First-principles data

La6CS5 in C2/m was studied in r2SCAN, where its n(La 5d) per atom summed over filled states equals 2.0, its n(La 4f) per atom summed over filled states equals 0.2, its centre of gravity of the occupied La 4f states with respect to the Fermi energy equals -2.52 eV, its n(C 2p) per atom summed over filled states equals 3.2, its centre of gravity of the occupied C 2p states with respect to the Fermi energy equals -1.73 eV and its n(S 3p) per atom summed over filled states equals 4.5. Within r2SCAN, MgIrSb in Pnma, orthorhombic is found to have a n(Ir 5d) per atom summed over filled states of 8.4, a centre of gravity of the occupied Ir 5d states with respect to the Fermi energy of -2.86 eV, a n(Sb 5s) per atom summed over filled states of 1.6, a centre of gravity of the occupied Sb 5s states with respect to the Fermi energy of -10.52 eV, a n(Sb 5p) per atom summed over filled states of 3.6 and a centre of gravity of the occupied Sb 5p states with respect to the Fermi energy of -4.50 eV. Within r2SCAN, ZrCu7In5 in Imm2 is found to have a n(Zr 4d) per atom summed over filled states of 3.2, a centre of gravity of the occupied Zr 4d states with respect to the Fermi energy of -1.96 eV, a n(Cu 3d) per atom summed over filled states of 9.7, a centre of gravity of the occupied Cu 3d states with respect to the Fermi energy of -3.19 eV, a n(In 5s) per atom summed over filled states of 1.2 and a centre of gravity of the occupied In 5s states with respect to the Fermi energy of -6.01 eV. Within r2SCAN, NbAs in Pnma, orthorhombic is found to have a n(Nb 4d) per atom summed over filled states of 4.3, a centre of gravity of the occupied Nb 4d states with respect to the Fermi energy of -2.59 eV, a n(As 4s) per atom summed over filled states of 1.5, a centre of gravity of the occupied As 4s states with respect to the Fermi energy of -11.53 eV, a n(As 4p) per atom summed over filled states of 3.6 and a centre of gravity of the occupied As 4p states with respect to the Fermi energy of -3.67 eV. Within r²SCAN+U, AgVP$_{2}$O$_{7}$ in P2$_{1}$/c, monoclinic is found to have a n(Ag 4d) per atom summed over filled states of 9.9, an occupied Ag 4d band center relative to the valence band maximum of -1.74 eV, a n(V 3d) per atom summed over filled states of 3.0, an occupied V 3d band center relative to the valence band maximum of -2.27 eV, a n(P 3p) per atom summed over filled states of 1.1 and an occupied P 3p band center relative to the valence band maximum of -7.01 eV. C$_{20}$H$_{22}$Ag$_{2}$F$_{12}$O$_{4}$S$_{4}$ in P-1, triclinic was studied in r²SCAN+rVV10, where its n(Ag 4d) per atom summed over filled states equals 9.9, its occupied Ag 4d band center relative to the valence band maximum equals -2.21 eV, its n(H 1s) per atom summed over filled states equals 0.7, its occupied H 1s band center relative to the valence band maximum equals -5.60 eV, its n(C 2p) per atom summed over filled states equals 2.5 and its occupied C 2p band center relative to the valence band maximum equals -5.80 eV. RhPtZnAl in F-43m, cubic was studied in r2SCAN, where its n(Al 3p) per atom summed over filled states equals 2.4 and its centre of gravity of the occupied Al 3p states with respect to the Fermi energy equals -4.91 eV. MgGa$_{2}$Br$_{8}$ in C2/m, monoclinic was studied in r²SCAN+rVV10, where its n(Ga 4s) per atom summed over filled states equals 1.0, its occupied Ga 4s band center relative to the valence band maximum equals -7.12 eV, its n(Ga 4p) per atom summed over filled states equals 1.6, its n(Br 4p) per atom summed over filled states equals 5.4 and its occupied Br 4p band center relative to the valence band maximum equals -1.51 eV. C$_{8}$H$_{15}$N$_{3}$O$_{2}$S in P-1, triclinic was studied in r²SCAN+rVV10, where its n(N 2p) per atom summed over filled states equals 3.7, its occupied N 2p band center relative to the valence band maximum equals -7.02 eV, its n(S 3p) per atom summed over filled states equals 4.4 and its occupied S 3p band center relative to the valence band maximum equals -1.36 eV. MnMo$_{6}$Te$_{6}$ in C2/m, monoclinic was studied in r²SCAN+rVV10, where its n(Te 5p) per atom summed over filled states equals 4.4 and its centre of gravity of the occupied Te 5p states with respect to the Fermi energy equals -3.38 eV. Within r2SCAN, La$_{2}$Au$_{4}$Zn$_{3}$Sn in P-4m2, tetragonal is found to have a n(La 5d) per atom summed over filled states of 2.3, a centre of gravity of the occupied La 5d states with respect to the Fermi energy of -2.45 eV, a n(La 4f) per atom summed over filled states of 0.2, a centre of gravity of the occupied La 4f states with respect to the Fermi energy of -1.86 eV, a n(Au 5d) per atom summed over filled states of 9.7 and a centre of gravity of the occupied Au 5d states with respect to the Fermi energy of -4.97 eV. SrNiCuSi in P-6m2 was studied in r2SCAN, where its n(Ni 3d) per atom summed over filled states equals 9.0, its centre of gravity of the occupied Ni 3d states with respect to the Fermi energy equals -1.91 eV, its n(Cu 3d) per atom summed over filled states equals 9.7, its centre of gravity of the occupied Cu 3d states with respect to the Fermi energy equals -3.63 eV, its n(Si 3p) per atom summed over filled states equals 3.7 and its centre of gravity of the occupied Si 3p states with respect to the Fermi energy equals -3.34 eV. CrVO$_{2}$Br$_{2}$ in Pmm2, orthorhombic was studied in r²SCAN+U+rVV10, where its n(Cr 3d) per atom summed over filled states equals 4.2, its occupied Cr 3d band center relative to the valence band maximum equals -2.94 eV, its n(V 3d) per atom summed over filled states equals 3.2, its occupied V 3d band center relative to the valence band maximum equals -2.31 eV, its n(O 2p) per atom summed over filled states equals 5.0 and its occupied O 2p band center relative to the valence band maximum equals -4.58 eV. YSc$_{14}$Zr in P4/mmm, tetragonal was studied in r2SCAN, where its n(Y 4d) per atom summed over filled states equals 2.5, its centre of gravity of the occupied Y 4d states with respect to the Fermi energy equals -1.01 eV, its n(Sc 3d) per atom summed over filled states equals 1.8, its centre of gravity of the occupied Sc 3d states with respect to the Fermi energy equals -0.85 eV, its n(Zr 4d) per atom summed over filled states equals 3.3 and its centre of gravity of the occupied Zr 4d states with respect to the Fermi energy equals -0.93 eV. Within r2SCAN, BaSrCu2Ge2 in P-3m1 is found to have a n(Ge 4p) per atom summed over filled states of 3.8 and a centre of gravity of the occupied Ge 4p states with respect to the Fermi energy of -1.69 eV. YCuOSe in P4/nmm, tetragonal was studied in r2SCAN, where its n(Y 4d) per atom summed over filled states equals 1.3, its occupied Y 4d band center relative to the valence band maximum equals -4.44 eV, its n(Cu 3d) per atom summed over filled states equals 9.8, its occupied Cu 3d band center relative to the valence band maximum equals -2.09 eV, its n(O 2p) per atom summed over filled states equals 4.9 and its occupied O 2p band center relative to the valence band maximum equals -4.11 eV. K$_{2}$ErBiTe$_{4}$ in P2/m, monoclinic was studied in r²SCAN+rVV10, where its n(Te 5s) per atom summed over filled states equals 1.8, its occupied Te 5s band center relative to the valence band maximum equals -9.89 eV, its n(Te 5p) per atom summed over filled states equals 4.8 and its occupied Te 5p band center relative to the valence band maximum equals -1.41 eV. SrCoOSe in P63mc was studied in r2SCAN, where its n(Co 3d) per atom summed over filled states equals 7.4, its occupied Co 3d band center relative to the valence band maximum equals -2.30 eV, its n(O 2p) per atom summed over filled states equals 5.3, its occupied O 2p band center relative to the valence band maximum equals -2.95 eV, its n(Se 4p) per atom summed over filled states equals 5.1 and its occupied Se 4p band center relative to the valence band maximum equals -2.97 eV. Within r²SCAN+U+rVV10, MnIn$_{2}$Br$_{6}$Cl$_{2}$ in C2/m, monoclinic is found to have a n(Mn 3d) per atom summed over filled states of 5.2, an occupied Mn 3d band center relative to the valence band maximum of -3.07 eV, a n(In 5s) per atom summed over filled states of 0.9, an occupied In 5s band center relative to the valence band maximum of -6.25 eV, a n(In 5p) per atom summed over filled states of 1.4 and a n(Br 4p) per atom summed over filled states of 5.4. Within r²SCAN+rVV10, CsSrAsCl$_{6}$ in P312, trigonal is found to have a n(Cs 5p) per atom summed over filled states of 6.0, an occupied Cs 5p band center relative to the valence band maximum of -6.45 eV, a n(As 4s) per atom summed over filled states of 2.0, an occupied As 4s band center relative to the valence band maximum of -8.80 eV, a n(As 4p) per atom summed over filled states of 2.2 and a n(Cl 3p) per atom summed over filled states of 5.6. Within r2SCAN, Cr2FeGe in Ama2 is found to have a n(Cr 3d) per atom summed over filled states of 5.1, a centre of gravity of the occupied Cr 3d states with respect to the Fermi energy of -2.36 eV, a n(Fe 3d) per atom summed over filled states of 6.8, a centre of gravity of the occupied Fe 3d states with respect to the Fermi energy of -2.68 eV, a n(Ge 4s) per atom summed over filled states of 1.4 and a centre of gravity of the occupied Ge 4s states with respect to the Fermi energy of -9.92 eV. Cu$_{3}$MoS$_{4}$ in P-43m, cubic was studied in r2SCAN, where its n(Cu 3d) per atom summed over filled states equals 9.7, its centre of gravity of the occupied Cu 3d states with respect to the Fermi energy equals -3.52 eV, its n(Mo 4d) per atom summed over filled states equals 5.2, its centre of gravity of the occupied Mo 4d states with respect to the Fermi energy equals -4.79 eV, its n(S 3p) per atom summed over filled states equals 4.6 and its centre of gravity of the occupied S 3p states with respect to the Fermi energy equals -4.97 eV. Within r2SCAN, VW$_{2}$Cr in Fm-3m, cubic is found to have a n(V 3d) per atom summed over filled states of 4.0, a centre of gravity of the occupied V 3d states with respect to the Fermi energy of -1.84 eV, a n(W 5d) per atom summed over filled states of 5.0, a centre of gravity of the occupied W 5d states with respect to the Fermi energy of -2.60 eV, a n(Cr 3d) per atom summed over filled states of 5.2 and a centre of gravity of the occupied Cr 3d states with respect to the Fermi energy of -2.06 eV. La2Pd3Ge in Fmmm was studied in r2SCAN, where its n(La 5d) per atom summed over filled states equals 1.9, its centre of gravity of the occupied La 5d states with respect to the Fermi energy equals -2.32 eV, its n(La 4f) per atom summed over filled states equals 0.2, its centre of gravity of the occupied La 4f states with respect to the Fermi energy equals -1.87 eV, its n(Pd 4d) per atom summed over filled states equals 9.3 and its centre of gravity of the occupied Pd 4d states with respect to the Fermi energy equals -3.02 eV. Cs$_{2}$TiTeS$_{2}$ in Cmcm, orthorhombic was studied in r²SCAN+rVV10, where its n(Cs 5p) per atom summed over filled states equals 6.0, its occupied Cs 5p band center relative to the valence band maximum equals -8.13 eV, its n(Ti 3d) per atom summed over filled states equals 2.6, its occupied Ti 3d band center relative to the valence band maximum equals -2.18 eV, its n(Te 5s) per atom summed over filled states equals 1.8 and its occupied Te 5s band center relative to the valence band maximum equals -9.71 eV. BaMg$_{2}$Zn$_{9}$ in R-3m, rhombohedral was studied in r2SCAN, where its n(Ba 5p) per atom summed over filled states equals 6.0, its centre of gravity of the occupied Ba 5p states with respect to the Fermi energy equals -13.55 eV, its n(Zn 3d) per atom summed over filled states equals 10 and its centre of gravity of the occupied Zn 3d states with respect to the Fermi energy equals -7.76 eV. CePu3Br8 in C2/m was studied in r²SCAN+rVV10, where its n(Ce 5d) per atom summed over filled states equals 1.5, its centre of gravity of the occupied Ce 5d states with respect to the Fermi energy equals -4.13 eV, its n(Ce 4f) per atom summed over filled states equals 1.4, its centre of gravity of the occupied Ce 4f states with respect to the Fermi energy equals -0.16 eV, its n(Pu 6d) per atom summed over filled states equals 1.5 and its n(Pu 5f) per atom summed over filled states equals 5.7. Within r2SCAN, La$_{6}$IrGe$_{2}$ in P-62m, hexagonal is found to have a n(Ge 4s) per atom summed over filled states of 1.4, a centre of gravity of the occupied Ge 4s states with respect to the Fermi energy of -8.05 eV, a n(Ge 4p) per atom summed over filled states of 2.9 and a centre of gravity of the occupied Ge 4p states with respect to the Fermi energy of -1.90 eV. Within r2SCAN, La$_{2}$AuGa$_{3}$Al$_{4}$ in P-4m2, tetragonal is found to have a n(La 5d) per atom summed over filled states of 2.2, a centre of gravity of the occupied La 5d states with respect to the Fermi energy of -2.52 eV, a n(La 4f) per atom summed over filled states of 0.2, a centre of gravity of the occupied La 4f states with respect to the Fermi energy of -1.67 eV, a n(Au 5d) per atom summed over filled states of 9.5 and a centre of gravity of the occupied Au 5d states with respect to the Fermi energy of -5.60 eV. Within r2SCAN, ordered RhSb$_{0.25}$As$_{0.75}$ in Pm, monoclinic is found to have a n(Rh 4d) per atom summed over filled states of 8.3, a centre of gravity of the occupied Rh 4d states with respect to the Fermi energy of -3.20 eV, a n(Sb 5s) per atom summed over filled states of 1.6, a centre of gravity of the occupied Sb 5s states with respect to the Fermi energy of -10.58 eV, a n(Sb 5p) per atom summed over filled states of 3.1 and a centre of gravity of the occupied Sb 5p states with respect to the Fermi energy of -4.64 eV. Within r2SCAN, AgInGaBi in F-43m, cubic is found to have a n(Ag 4d) per atom summed over filled states of 9.8, a centre of gravity of the occupied Ag 4d states with respect to the Fermi energy of -5.09 eV, a n(In 5s) per atom summed over filled states of 1.5, a centre of gravity of the occupied In 5s states with respect to the Fermi energy of -4.77 eV, a n(In 5p) per atom summed over filled states of 1.7 and a centre of gravity of the occupied In 5p states with respect to the Fermi energy of -4.03 eV. Within r2SCAN, EuLuCuS$_{3}$ in Cmcm, orthorhombic is found to have a n(Eu 5d) per atom summed over filled states of 1.4, a n(Eu 4f) per atom summed over filled states of 6.9, an occupied Eu 4f band center relative to the valence band maximum of -0.09 eV, a n(Lu 5d) per atom summed over filled states of 2.0, a n(Lu 4f) per atom summed over filled states of 14 and an occupied Lu 4f band center relative to the valence band maximum of -5.79 eV.